{"compound": "MgMn4S8", "space_group": "F-43m", "method": "r²SCAN", "energy above the hull (EAH) [meV/atom]": 56, "atomisation energy per atom [eV/atom]": 3.86, "DOS at EF [per eV per atom]": 0.31, "unenhanced Sommerfeld coefficient γ [mJ/(mol K²)]": 9.6, "calculated density [g/cc]": 3.30}
{"compound": "InAlSe3", "space_group": "R3c", "method": "r²SCAN", "wavenumber of the lowest-lying optical phonon at the Brillouin zone centre (negative if imaginary) [1/cm]": 69.13, "average linear CTE at room temperature [×10⁻⁶ K⁻¹]": 11.18, "mode-averaged Grüneisen parameter at room temperature": 1.417, "constant-pressure heat capacity (Cp) at room temperature [J/(mol K)]": 119.80, "entropy at 298.15 K [J/(mol K)]": 176.10}
{"compound": "ordered CoSi1.5Ge0.5", "space_group": "Pn-3m", "method": "PBEsol+DMFT", "γel [mJ/(mol K²)]": 2.199}
{"compound": "Ba2AuGeSi2", "space_group": "Fmmm", "method": "r²SCAN", "energy above the hull (EAH) [meV/atom]": 0.0, "atomisation energy per atom [eV/atom]": 4.13, "DOS at EF [per eV per atom]": 0.15, "unenhanced Sommerfeld coefficient γ [mJ/(mol K²)]": 2.10, "calculated density [g/cc]": 6.21, "formation enthalpy with spin-orbit coupling [eV/atom]": -0.692}
{"compound": "Ca2GeN", "space_group": "Cmcm", "method": "r²SCAN", "energy above the hull (EAH) [meV/atom]": 116, "atomisation energy per atom [eV/atom]": 3.99, "DOS at EF [per eV per atom]": 0.22, "unenhanced Sommerfeld coefficient γ [mJ/(mol K²)]": 2.08, "calculated density [g/cc]": 3.53}
{"compound": "CaPtGa2", "space_group": "Cmcm", "method": "r²SCAN", "energy above the hull (EAH) [meV/atom]": 0.0, "atomisation energy per atom [eV/atom]": 4.21, "DOS at EF [per eV per atom]": 0.42, "unenhanced Sommerfeld coefficient γ [mJ/(mol K²)]": 3.96, "calculated density [g/cc]": 8.17, "formation enthalpy with spin-orbit coupling [eV/atom]": -0.844}
{"compound": "amorphous In11Ge19Se70 (at.%)", "method": "r2SCAN+rVV10", "remark": "a learned potential made the glass", "vibrational entropy (300 K) [k_B per atom]": 4.96, "zero-point energy [meV/atom]": 26.8}
{"compound": "Sc2MnAg", "space_group": "P4/mmm", "method": "r²SCAN", "energy above the hull (EAH) [meV/atom]": 34, "atomisation energy per atom [eV/atom]": 3.70, "DOS at EF [per eV per atom]": 0.88, "unenhanced Sommerfeld coefficient γ [mJ/(mol K²)]": 8.28, "calculated density [g/cc]": 5.34}
{"compound": "Sr2PbF6", "space_group": "Immm", "method": "r²SCAN", "vibrational entropy at 50 K [J/(mol K)]": 24.3, "vibrational entropy at 100 K [J/(mol K)]": 82.8, "vibrational entropy at 200 K [J/(mol K)]": 192.6, "vibrational entropy at 298 K [J/(mol K)]": 271.8, "vibrational entropy at 600 K [J/(mol K)]": 421.2, "vibrational entropy at 1000 K [J/(mol K)]": 534.6}
{"compound": "Ba2ZrPtO6", "space_group": "Fm-3m", "method": "r²SCAN", "wavenumber of the lowest-lying optical phonon at the Brillouin zone centre (negative if imaginary) [1/cm]": 117.9, "average linear CTE at room temperature [×10⁻⁶ K⁻¹]": 6.886, "mode-averaged Grüneisen parameter at room temperature": 1.494, "constant-pressure heat capacity (Cp) at room temperature [J/(mol K)]": 203.6, "entropy at 298.15 K [J/(mol K)]": 228.6}
{"compound": "Ti2TaSi5Ge", "space_group": "P1", "method": "PBEsol+DMFT", "γel [mJ/(mol K²)]": 6.876}
{"compound": "TiGeSi", "space_group": "Fdd2", "method": "r²SCAN", "energy above the hull (EAH) [meV/atom]": 97, "atomisation energy per atom [eV/atom]": 4.84, "DOS at EF [per eV per atom]": 0.36, "unenhanced Sommerfeld coefficient γ [mJ/(mol K²)]": 2.55, "calculated density [g/cc]": 5.53}
{"compound": "NiAuSb2", "space_group": "P-3m1", "method": "r²SCAN", "energy above the hull (EAH) [meV/atom]": 12, "atomisation energy per atom [eV/atom]": 3.43, "DOS at EF [per eV per atom]": 0.40, "unenhanced Sommerfeld coefficient γ [mJ/(mol K²)]": 3.80, "calculated density [g/cc]": 10.18, "formation enthalpy with spin-orbit coupling [eV/atom]": -0.135}
{"compound": "Mg2Ir2Zn3", "space_group": "C2/m", "method": "r²SCAN", "energy above the hull (EAH) [meV/atom]": 90, "atomisation energy per atom [eV/atom]": 3.44, "DOS at EF [per eV per atom]": 0.26, "unenhanced Sommerfeld coefficient γ [mJ/(mol K²)]": 4.34, "calculated density [g/cc]": 9.32, "formation enthalpy with spin-orbit coupling [eV/atom]": -0.268}
{"compound": "BaSrGa2Si2", "space_group": "P63/mmc", "method": "r²SCAN", "energy above the hull (EAH) [meV/atom]": 1, "atomisation energy per atom [eV/atom]": 3.70, "DOS at EF [per eV per atom]": 0.37, "unenhanced Sommerfeld coefficient γ [mJ/(mol K²)]": 5.22, "calculated density [g/cc]": 4.61}
{"compound": "Ba2Mg6Ge3", "space_group": "P-62m", "method": "r²SCAN", "energy above the hull (EAH) [meV/atom]": 49, "atomisation energy per atom [eV/atom]": 2.76, "DOS at EF [per eV per atom]": 0.37, "unenhanced Sommerfeld coefficient γ [mJ/(mol K²)]": 9.5, "calculated density [g/cc]": 3.66}